First-principles data

| compound | symmetry | method | result |
|---|---|---|---|
| tetragonal Co3Pd | I4/mmm | r2SCAN+rVV10 | unit-cell volume (8 atoms) 95.08 Å³ |
| monoclinic MgIrO4 | P21/c | DFT-r2SCAN | conventional cell volume (Z = 2) 129.8 Å³ |
| triclinic BaAg2VSeS3 | P1 | DFT-r2SCAN | volume of the conventional unit cell 195.1 Å³; number of formula units Z 1 |
| cubic SrZrO3 | Pm-3m | SCAN | unit cell volume (Z = 1) 70.61 Å³ |